## NaCdF3 [R3c]
r2SCAN+rVV10 results
unit cell volume (hexagonal axes): 418.5 Å³
number of formula units Z: 6

## Hf2LaKO6 [I-42m]
r2SCAN+D3(BJ) results
unit cell volume (Z = 2): 270.5 Å³

## AlIrY [P-62m]
PBEsol results
unit cell volume (Z = 3): 168.2 Å³

## Y2SrSi6 [I41/amd]
r²SCAN results
unit cell volume: 734.4 Å³
number of atoms in the cell: 36
volume per atom: 20.40 Å³

## AlIn3O6 [R-3]
PBE0 results
unit cell volume (hexagonal axes): 705.8 Å³
number of formula units Z: 6
volume per atom: 11.76 Å³

## CuRbSi2 [P42/mmc]
PBEsol results
remark: doubtful: two programs disagree under PBEsol
unit cell volume: 305.3 Å³
number of formula units Z: 2

## CdPb2O2ICl [Cm]
LDA results
unit cell volume: 312.3 Å³
number of atoms in the cell: 14

## Ag4SiO4 [P42/n]
PBEsol results
remark: doubtful: it relaxed to a cell whose proportions differ from the given one's by over 8%
unit cell volume (18 atoms): 254.0 Å³
volume per atom: 14.11 Å³

## InCsTe2 [I-4m2]
r²SCAN results
unit cell volume (Z = 2): 326.4 Å³
volume per atom: 40.80 Å³

## Ge2SnTiO6 [P4mm]
WC results
unit cell volume (10 atoms): 128.8 Å³
volume per atom: 12.88 Å³

## Ni4AlSb [F-43m]
r²SCAN results
unit cell volume (Z = 4): 305.6 Å³

## Li2TlAsO4 [I-42m]
PBEsol results
unit cell volume: 211.0 Å³
number of atoms in the cell: 16
volume per atom: 13.19 Å³

## Zr2BaAs2 [I4/mmm]
PBEsol results
unit cell volume: 253.1 Å³
number of atoms in the cell: 10
volume per atom: 25.31 Å³

## rock-salt ScN [Fm-3m]
PBE results
unit cell volume: 92.02 Å³
number of formula units Z: 4
volume per atom: 11.50 Å³

## Pb3Sn2S2Se3 [R3m]
SevenNet-0 (machine-learned potential) results
unit cell volume (hexagonal axes, Z = 3): 840.0 Å³
volume per atom: 28.00 Å³

## cubic perovskite SnCaO3
r²SCAN results
unit cell volume: 64.94 Å³
number of formula units Z: 1